Calculated properties

At the r²SCAN+rVV10 level, NaLiSn2Se4 (space group Fmm2) shows an E_above_hull of 58 meV atom⁻¹, a cohesive energy (E_coh) of 3.33 eV per atom, a density of states at the Fermi energy of 0.15 per eV per atom, an unenhanced Sommerfeld coefficient γ of 2.88 mJ/(mol K²), a crystal density of 4.94 g/cm3 and a formation energy per atom including spin-orbit coupling of -0.770 eV per atom.
At the PBEsol+DMFT level, Hf6CoGa2 (space group P-62m) (pressurized to 8 GPa) shows an electronic heat capacity coefficient of 25.758 mJ/(mol K²).
According to r2SCAN, Sr3Rh2Zn3 (space group Pnma) has an E_above_hull of 22 meV atom⁻¹, a cohesive energy (E_coh) of 2.96 eV per atom, a density of states at the Fermi energy of 0.51 per eV per atom, an unenhanced Sommerfeld coefficient γ of 9.68 mJ/(mol K²) and a crystal density of 5.78 g/cm3.
At the r2SCAN level, K2ZnP2O7 (space group P42/mnm) shows a heat capacity C_v at 50 K of 48 J/(mol K), a heat capacity C_v at 100 K of 106 J/(mol K), a heat capacity C_v at 200 K of 170 J/(mol K), a heat capacity C_v at 298 K of 209 J/(mol K), a heat capacity C_v at 600 K of 263 J/(mol K) and a heat capacity C_v at 1000 K of 284 J/(mol K).